When Cd3 Se1 Te3 Zn1 (space group P3m1, #156) is calculated with HSE06+BSE, the median optical transition energy is 3.944 eV.
When Ge2 Hf1 O8 Ti1 (space group I-4, #82) (+0.8% biaxial strain in the (001) plane) is calculated with DFT (r2SCAN), the median optical transition energy is 7.824 eV, the E_strain is 1.840 meV/atom and the mean in-plane normal stress in the tension-positive convention is 4.042 GPa.
We ran rVV10 on C6H12N2O4 (space group P-1, #2) and found that its median optical transition energy is 10.80 eV.
We ran hybrid DFT (HSE06) on RbK2OCl (space group P4/mbm) and found that its median optical transition energy is 10.73 eV.
When tetragonal scheelite BiVO4 is calculated with hybrid DFT (HSE06), the median optical transition energy is 6.963 eV.
We ran WC on Ag1 Ga2 P1 Se2 (space group I-4m2, #119) and found that its median optical transition energy is 3.978 eV.
We ran SCAN+rVV10 on β-TeO3 and found that its median optical transition energy is 8.710 eV.
When Cr1 Si2 (space group Fddd, #70) (+2.25% shear strain between [010] and [100]) is calculated with mBJ, the median optical transition energy is 2.472 eV.
We ran DFT (r2SCAN) on Bi1 O3 Sr1 (space group C2/m, #12) and found that its median optical transition energy is 3.856 eV.
We ran DFT (r2SCAN) on Ge2 N4 Si1 (space group I-42d, #122) (+2% uniaxial strain along [001]) and found that its median optical transition energy is 9.300 eV, its E_strain is 2.659 meV/atom and its uniaxial stress (tension positive) is 4.162 GPa.
We ran DFT (r2SCAN) on Au1 Cs5 O2 Se1 (space group P4/mmm, #123) and found that its median optical transition energy is 6.418 eV.